Formula & Space group & Theory & Remark & Magnetic moment per formula unit [μB] \\
\hline
Ti4MoC5 & I4/m & r2SCAN meta-GGA & - & 0.00 \\
NaBe2(BO3)F2 & P321 & r2SCAN meta-GGA & - & 0.00 \\
Zr8C3N4 & R-3m & r2SCAN meta-GGA & - & 0.00 \\
Li15Ta16O48 & R3 & r2SCAN meta-GGA & - & 1.00 \\
ThTeCl2 & Pnma & r2SCAN meta-GGA & - & 0.00 \\
CrCoF6 & R-3 & r²SCAN+rVV10 & - & 1.00 \\
CaAlSiN3 & Cm & r2SCAN meta-GGA & - & 0.00 \\
RuFe3Al4 & P4/mmm & DFT (PBEsol) & other calculations of this phase find no net moment & 2.32 \\
Sc2O & P4_2/mnm & r2SCAN meta-GGA & - & 0.00 \\
TlLaSe2 & R-3m & r²SCAN+rVV10 & - & 0.00 \\
UPd5Al2 & I4/mmm & DFT (PBEsol) & - & 2.16 \\
Al(OH)F2 & C2/c & r2SCAN meta-GGA & - & 0.00 \\
Tl2NiCl5 & P4/mmm & r²SCAN+U & - & 0.00 \\
Li3Ga & Fm-3m & DFT (PBE) & - & 0.00 \\
K2Zn3AcF12 & R-3m & r2SCAN meta-GGA & - & 1.00 \\
Cr5O12 & P21/c & r²SCAN+U & - & 0.00 \\
Yb2Al2O5 & Pnma & r2SCAN meta-GGA & - & 0.00 \\
Ag2Zn(SCN)4 & C2/c & r²SCAN+rVV10 & - & 0.00 \\
BaHgGeTe4 & Ama2 & HSEsol & - & 0.00 \\
Zr8ON10 & R-3m & r2SCAN meta-GGA & - & 0.00 \\
Co3O5 & P-1 & r²SCAN+rVV10 & - & 0.00 \\
NaUO2Cl2 & Amm2 & r²SCAN+U & - & 0.00 \\
InHfSbS5 & Pnma & r²SCAN+rVV10 & - & 0.00 \\
Ti8Ru13Ge7 & P4/nmm & r2SCAN meta-GGA & the magnetic order is undecided & 0.00 \\
K2OsBr6 & C2/m & optPBE-vdW & other calculations of this phase find no net moment & 2.00 \\
C6O2F4 & P21/c & r²SCAN+rVV10 & - & 0.00 \\
MoS2 & C2/m & DFT (PBE) & - & 0.00 \\
IrPd8Au3Sn12 & P2/m & r2SCAN meta-GGA & - & 0.00 \\
Li5Sc4NbRh4HgSn5 & I-4 & r2SCAN meta-GGA & - & 0.00 \\
YMnW2O8 & Pc & r²SCAN+U & - & 0.00 \\
MnCoP & Pnma & DFT (PBE) & - & 2.98 \\
Pt2VPdGe2Si2 & Pm & DFT (PBE) & another spin order may be lower & 1.27 \\